Ba2NiF6 (001) (space group I4/mmm, no. 139) (outermost layer half a plane of Ba, subsurface F, from the bulk band edges) was studied in HSE06, where its surface ionization potential equals 6.5 eV.
The (0001) surface plane of Pd3P2S8 (palladium thiophosphate) (space group P-3m1, no. 164) (outermost layer S, subsurface P, from the bulk band edges) was studied in HSE06, where its surface ionization potential equals 7.2 eV.